According to r²SCAN, Mg1 Pd5 Si2 Y1 (space group No. 123) has an imaginary part of the interband dielectric function at 3 eV of 11 and an imaginary part of the interband dielectric function at 5 eV of 7.1.

At the r²SCAN level, As2 Cu1 Ho1 (space group No. 129) shows an imaginary part of the interband dielectric function at 3 eV of 13 and an imaginary part of the interband dielectric function at 5 eV of 7.8.

At the r²SCAN level, V3WCr (space group C2/m) shows an imaginary part of the interband dielectric function at 3 eV of 23 and an imaginary part of the interband dielectric function at 5 eV of 13.

At the r²SCAN level, AgZnAl2 (space group R-3m) shows an imaginary part of the interband dielectric function at 3 eV of 14 and an imaginary part of the interband dielectric function at 5 eV of 2.5.

At the r²SCAN level, ScAg3In (space group Cmcm) shows an imaginary part of the interband dielectric function at 0.5 eV of 34, an imaginary part of the interband dielectric function at 0.75 eV of 29, an imaginary part of the interband dielectric function at 1 eV of 31, an imaginary part of the interband dielectric function at 1.25 eV of 38, an imaginary part of the interband dielectric function at 1.5 eV of 30 and an imaginary part of the interband dielectric function at 2 eV of 16.

According to r²SCAN, Hf2Ni2Cu (space group P4/mbm) has an imaginary part of the interband dielectric function at 0.5 eV of 82, an imaginary part of the interband dielectric function at 0.75 eV of 59, an imaginary part of the interband dielectric function at 1 eV of 28, an imaginary part of the interband dielectric function at 1.25 eV of 21, an imaginary part of the interband dielectric function at 1.5 eV of 17 and an imaginary part of the interband dielectric function at 2 eV of 22.

According to r²SCAN, Ga3 Rh2 (space group No. 164) has an imaginary part of the interband dielectric function at 0.5 eV of 58, an imaginary part of the interband dielectric function at 0.75 eV of 36, an imaginary part of the interband dielectric function at 1 eV of 11, an imaginary part of the interband dielectric function at 1.25 eV of 8.0, an imaginary part of the interband dielectric function at 1.5 eV of 9.5 and an imaginary part of the interband dielectric function at 2 eV of 16.

According to r2SCAN+rVV10, As1 Bi1 Sn1 (space group No. 12) has an imaginary part of the interband dielectric function at 0.5 eV of 43, an imaginary part of the interband dielectric function at 0.75 eV of 39, an imaginary part of the interband dielectric function at 1 eV of 28, an imaginary part of the interband dielectric function at 1.25 eV of 16, an imaginary part of the interband dielectric function at 1.5 eV of 15 and an imaginary part of the interband dielectric function at 2 eV of 22.

At the r²SCAN level, Al1 Ba3 Pd3 (space group No. 63) shows an imaginary part of the interband dielectric function at 0.5 eV of 81, an imaginary part of the interband dielectric function at 0.75 eV of 42, an imaginary part of the interband dielectric function at 1 eV of 31, an imaginary part of the interband dielectric function at 1.25 eV of 20, an imaginary part of the interband dielectric function at 1.5 eV of 16 and an imaginary part of the interband dielectric function at 2 eV of 10.

At the r²SCAN level, Te1 Zr3 (space group No. 123) shows an imaginary part of the interband dielectric function at 3 eV of 13 and an imaginary part of the interband dielectric function at 5 eV of 13.

According to r²SCAN, Ca3 Cu6 Zn2 (space group No. 229) has an imaginary part of the interband dielectric function at 3 eV of 7.6 and an imaginary part of the interband dielectric function at 5 eV of 3.7.

According to r2SCAN+rVV10, Ga3Bi2 (space group R-3c) has an imaginary part of the interband dielectric function at 3 eV of 17 and an imaginary part of the interband dielectric function at 5 eV of 4.3.

According to r2SCAN+rVV10, Pt1 Sb1 Te4 (space group No. 10) has an imaginary part of the interband dielectric function at 3 eV of 13 and an imaginary part of the interband dielectric function at 5 eV of 5.0.

According to r²SCAN, Ba1 Ge2 Rh2 (space group No. 139) has an imaginary part of the interband dielectric function at 0.5 eV of 27, an imaginary part of the interband dielectric function at 0.75 eV of 23, an imaginary part of the interband dielectric function at 1 eV of 19, an imaginary part of the interband dielectric function at 1.25 eV of 18, an imaginary part of the interband dielectric function at 1.5 eV of 23 and an imaginary part of the interband dielectric function at 2 eV of 13.

At the r²SCAN level, Al1 Cu1 Zr1 (space group No. 189) shows an imaginary part of the interband dielectric function at 3 eV of 13 and an imaginary part of the interband dielectric function at 5 eV of 12.

At the r²SCAN level, P1 S3 Y4 (space group No. 65) shows an imaginary part of the interband dielectric function at 0.5 eV of 58, an imaginary part of the interband dielectric function at 0.75 eV of 12, an imaginary part of the interband dielectric function at 1 eV of 4.4, an imaginary part of the interband dielectric function at 1.25 eV of 2.1, an imaginary part of the interband dielectric function at 1.5 eV of 1.4 and an imaginary part of the interband dielectric function at 2 eV of 0.96.